Computed values

r2SCAN+rVV10 run on C12H10BrNO (space group P-1) finished: K/G = 2.74, speed of sound (longitudinal) = 3.29 km/s, v_t = 1.63 km/s, mean sound speed = 1.83 km/s, Debye temperature = 249 K, theoretical minimum κ_L = 0.76 W m-1 K-1
r2SCAN+rVV10 run on HgGaSbTe (space group R3m) finished: K/G = 2.16, speed of sound (longitudinal) = 3.38 km/s, v_t = 1.81 km/s, mean sound speed = 2.02 km/s, Debye temperature = 190 K, theoretical minimum κ_L = 0.39 W m-1 K-1
r2SCAN run on YPt3Si (space group I4mm) (remark: metallic, and in good metals electrons carry most of the heat) finished: K/G = 2.78, speed of sound (longitudinal) = 4.48 km/s, v_t = 2.21 km/s, mean sound speed = 2.48 km/s, Debye temperature = 284 K, theoretical minimum κ_L = 0.73 W m-1 K-1
r2SCAN run on AlGa2Pd4Y (space group R-3m) (remark: metallic, and in good metals electrons carry most of the heat) finished: K/G = 2.66, speed of sound (longitudinal) = 4.63 km/s, v_t = 2.32 km/s, mean sound speed = 2.60 km/s, Debye temperature = 303 K, theoretical minimum κ_L = 0.79 W m-1 K-1